crystal & symmetry & functional & result & expt. \\
\hline
orthorhombic GaMg$_{2}$Y & Cmcm & DFT-r2SCAN & D$_{calc}$ 3.54 g/cm³; energy relative to competing phases 116 meV/atom; cohesive energy (E$_{coh}$) 2.91 eV atom⁻¹; total density of states (TDOS) at E$_{F}$ 0.55 per eV per atom & - \\
monoclinic iron(III) molybdate (Fe$_{2}$Mo$_{3}$O$_{12}$) & Pm & PBE+U & D$_{calc}$ 2.70 g/cm³ & - \\
tetragonal Al$_{2}$InP$_{2}$N & I-4m2 & DFT-PBEsol & D$_{calc}$ 3.842 g/cm³; nearest-neighbor distance averaged over all atoms 2.201 angstrom; unit-cell edge length a 3.746 angstrom; lattice parameter c 15.08 angstrom; N-site bond length averaged over the 4 nearest neighbours 2.027 angstrom & - \\
orthorhombic Sn$_{2}$Sr & Imma & DFT-r2SCAN & D$_{calc}$ 5.73 g/cm³; energy relative to competing phases 98 meV/atom; cohesive energy (E$_{coh}$) 3.28 eV atom⁻¹; total density of states (TDOS) at E$_{F}$ 0.43 per eV per atom & - \\
tetragonal Ba$_{2}$Rb$_{5}$O & I-4m2 & r²SCAN+rVV10 & D$_{calc}$ 2.15 g/cm³; energy relative to competing phases 62 meV/atom; cohesive energy (E$_{coh}$) 2.08 eV atom⁻¹; total density of states (TDOS) at E$_{F}$ 0.77 per eV per atom & - \\
cubic Sc$_{2}$CdS$_{4}$ & Fd-3m & r²SCAN+rVV10 & D$_{calc}$ 3.55 g/cm³; energy relative to competing phases -22 meV/atom; cohesive energy (E$_{coh}$) 4.98 eV atom⁻¹ & - \\
tetragonal ZnBePt & P4/nmm & DFT-r2SCAN & D$_{calc}$ 12.07 g/cm³; cohesive energy (E$_{coh}$) 4.15 eV atom⁻¹; total density of states (TDOS) at E$_{F}$ 0.35 per eV per atom & - \\
orthorhombic Mn$_{5}$As$_{2}$Se$_{2}$ & Cccm & DFT-r2SCAN & D$_{calc}$ 4.83 g/cm³; cohesive energy (E$_{coh}$) 3.63 eV atom⁻¹ & - \\
CaAlBO4 & I-4 & DFT-r2SCAN & D$_{calc}$ 3.06 g/cm³; energy relative to competing phases 173 meV/atom; cohesive energy (E$_{coh}$) 6.30 eV atom⁻¹ & - \\
C2H2NI & Cm & r²SCAN+D4 & D$_{calc}$ 2.83 g/cm³; energy relative to competing phases 288 meV/atom & - \\
Ni3Ga4Ge3 & Im-3m & DFT-r2SCAN & D$_{calc}$ 7.51 g/cm³; cohesive energy (E$_{coh}$) 3.80 eV atom⁻¹; total density of states (TDOS) at E$_{F}$ 0.511 per eV per atom & - \\
cubic Cd$_{2}$RhLi & Fm-3m & DFT-r2SCAN & D$_{calc}$ 8.41 g/cm³; cohesive energy (E$_{coh}$) 2.58 eV atom⁻¹; total density of states (TDOS) at E$_{F}$ 0.33 per eV per atom & - \\
cubic sodium metathioantimonite (NaSbS$_{2}$) & Fd-3m & DFT-r2SCAN & D$_{calc}$ 3.82 g/cm³; energy relative to competing phases 66 meV/atom; cohesive energy (E$_{coh}$) 3.12 eV atom⁻¹ & NaSbS2 (β, NaCl type, high-temperature modification, Fm-3m): density = 3.6 g/cm³ (X-ray density) \\
orthorhombic Pt$_{2}$Sc & Immm & DFT-r2SCAN & D$_{calc}$ 14.54 g/cm³; cohesive energy (E$_{coh}$) 6.15 eV atom⁻¹; total density of states (TDOS) at E$_{F}$ 0.48 per eV per atom & - \\
triclinic PtNi$_{3}$Na$_{3}$O$_{8}$ & P-1 & r²SCAN+U & D$_{calc}$ 5.80 g/cm³; energy relative to competing phases -4 meV/atom; total density of states (TDOS) at E$_{F}$ 0.05 per eV per atom & - \\
tetragonal ZnCaN & P4/nmm & DFT-r2SCAN & D$_{calc}$ 4.23 g/cm³; energy relative to competing phases 137 meV/atom; total density of states (TDOS) at E$_{F}$ 0.37 per eV per atom & - \\
tetragonal ReTaS & P4/nmm & DFT-r2SCAN & D$_{calc}$ 12.64 g/cm³; cohesive energy (E$_{coh}$) 6.62 eV atom⁻¹; total density of states (TDOS) at E$_{F}$ 0.552 per eV per atom & - \\
RbYBeS3 & Cmcm & r²SCAN+rVV10 & D$_{calc}$ 3.20 g/cm³; energy relative to competing phases 49 meV/atom; cohesive energy (E$_{coh}$) 4.87 eV atom⁻¹ & - \\
Sr2OsIr3 & R-3m & DFT-r2SCAN & D$_{calc}$ 13.70 g/cm³; cohesive energy (E$_{coh}$) 5.67 eV atom⁻¹; total density of states (TDOS) at E$_{F}$ 0.77 per eV per atom & - \\
rhombohedral GaNiF$_{6}$ & R-3 & r²SCAN+U & D$_{calc}$ 4.42 g/cm³; energy relative to competing phases 31 meV/atom & - \\
hexagonal ZnYSi & P-6m2 & DFT-r2SCAN & D$_{calc}$ 5.15 g/cm³; energy relative to competing phases -44 meV/atom; cohesive energy (E$_{coh}$) 4.14 eV atom⁻¹; total density of states (TDOS) at E$_{F}$ 0.39 per eV per atom & - \\
K2NiF4-type MgRb$_{2}$F$_{4}$ & - & r²SCAN+rVV10 & D$_{calc}$ 4.06 g/cm³; energy relative to competing phases -8 meV/atom; cohesive energy (E$_{coh}$) 4.41 eV atom⁻¹ & - \\
cubic Be$_{4}$AuLu & F-43m & DFT-r2SCAN & D$_{calc}$ 9.02 g/cm³; energy relative to competing phases 368 meV/atom; cohesive energy (E$_{coh}$) 3.86 eV atom⁻¹; total density of states (TDOS) at E$_{F}$ 0.40 per eV per atom & - \\
orthorhombic ThTeF$_{2}$ & Pmc2$_{1}$ & r²SCAN+D4 & D$_{calc}$ 7.14 g/cm³ & - \\